Compound, Space group, Functional, Remark, Magnetic moment per formula unit [μB]
MgCd3B4O10, P1, r2SCANh, -, 0.00
CuLi₂NiP₂, "P-4m2, #115", DFT (PBEsol), -, 0.00
TaFeB, P-62m, DFT (r2SCAN), -, 0.3
Gd2MnAl3, R-3m, DFT (r2SCAN), -, 11.77
CoPt₃, "Cmmm, #65", DFT (LDA), -, 2.70
Co5Fe3, Cmmm, DFT (PBEsol), -, 16.44
MgTcC2, P63/mmc, DFT (r2SCAN), -, 0.00
LiBH₄ (lithium tetrahydroborate), "P6₃mc, #186", DFT (r2SCAN), -, 0.00
O₃PdZn, "R-3, #148", DFT (r2SCAN), -, 0.00
ScGaTe2Se, P-3, r2SCAN+rVV10, -, 0.00
CoIr₂Mn, "I-4m2, #119", DFT (LDA), other calculations of this phase find no net moment, 2.21
InNiSb, "F-43m, #216", r2SCAN+rVV10, -, 0.00
ZrCl₄ (zirconium(IV) chloride), "P2/c, #13", r2SCAN+rVV10, -, 0.00
BrI₃Pb₂, "P3m1, #156", r2SCAN+rVV10, -, 0.00
zinc blende ZnS, "F-43m, #216", optB86b-vdW, -, 0.00
B₂SSe, "P2/m, #10", r2SCAN+D4, -, 0.00
Co2VGa, Fm-3m, revTPSS, -, 2.0
AgCoS₂, "P6₃/mmc, #194", r2SCAN+rVV10, -, 0.00
Co₂Fe₃, "P4/mmm, #123", GAM, -, 12.02
LiLa12Co6, Im-3, DFT (r2SCAN), -, 0.63
HoRh, Pm-3m, DFT (r2SCAN), 4f moments left out, 0.00
CdMoTi₂, "P4/mmm, #123", DFT (r2SCAN), -, 0.00
orthorhombic AlFeO₃, -, r2SCAN+U, -, 0.00
LaN₁₂Sr₄ThW₄, "Cmmm, #65", DFT (r2SCAN), -, 0.00
C₄GaZr₆, "P6₃/mmc, #194", DFT (r2SCAN), -, 0.00
Cu₃Ir, "Pnma, #62", DFT (r2SCAN), -, 0.00
AlCo₂Ge₂Mn₂SiSr, "P4mm, #99", DFT (r2SCAN), -, 0.93
CuPt-ordered AlAs₂Ga, "R3m, #160", DFT (PBEsol), -, 0.00
CdIn2SiP4, I-42m, DFT (r2SCAN), -, 0.00
rodolicoite (iron(III) phosphate), -, DFT (LDA), not the ground state, 5.00
SrSiF₆ (strontium fluorosilicate), "R-3m, #166", r2SCAN+U, -, 0.00
La₂Ni₂Se₅, "Pnma, #62", r2SCAN+rVV10, -, 0.00